{"formula": "B3Ca4LiN6", "sg": "Im-3m, no. 229", "xc": "PET-OMat-S (machine-learned potential)", "volume of the conventional unit cell (Z = 2) [Å³]": 363.3}
{"formula": "Y2O3", "sg": "R-3c", "xc": "r²SCAN", "volume of the conventional unit cell (hexagonal axes) [Å³]": 436.8, "number of atoms in the cell": 30}
{"formula": "Bi2CsNaO12Ti4", "sg": "Amm2, no. 38", "xc": "GGA-PBEsol", "volume of the conventional unit cell [Å³]": 545.1, "number of formula units Z": 2}
{"formula": "Ge2HfNb", "sg": "R-3m, no. 166", "xc": "PET-OMat-S (machine-learned potential)", "volume of the conventional unit cell (hexagonal axes) [Å³]": 229.6, "number of formula units Z": 3, "volume per atom [Å³]": 19.13}
{"formula": "Ge2Ru", "sg": "C2/m, no. 12", "xc": "mBEEF", "volume of the conventional unit cell [Å³]": 182.2, "number of atoms in the cell": 12}
{"formula": "Ge4S7Te", "sg": "Pm, no. 6", "xc": "HSE06+D3(BJ)", "volume of the conventional unit cell [Å³]": 238.3, "number of formula units Z": 1}
{"formula": "GaAl", "sg": "Pm", "xc": "PET-OMat-S (machine-learned potential)", "volume of the conventional unit cell [Å³]": 140.7, "number of atoms in the cell": 8}
{"formula": "Ba3NbSn2O9", "sg": "P-3m1", "xc": "AM05", "volume of the conventional unit cell [Å³]": 221.7, "number of formula units Z": 1, "volume per atom [Å³]": 14.78}
{"formula": "Cs2Rb3F5", "sg": "C2/m", "xc": "r²SCAN", "volume of the conventional unit cell [Å³]": 492.4, "number of formula units Z": 2}
{"formula": "B3CoW3", "sg": "Cmcm, no. 63", "xc": "r²SCAN", "volume of the conventional unit cell [Å³]": 285.9, "number of atoms in the cell": 28, "volume per atom [Å³]": 10.21}
{"formula": "KRbGeI4", "sg": "Cmcm", "xc": "GGA-PBEsol", "remark": "doubtful: it relaxed to a cell whose proportions differ from the given one's by over 8%", "volume of the conventional unit cell [Å³]": 1196, "number of formula units Z": 4}
{"formula": "Ac2CClN3", "sg": "Cmmm, no. 65", "xc": "r²SCAN", "volume of the conventional unit cell [Å³]": 561.4, "number of formula units Z": 4}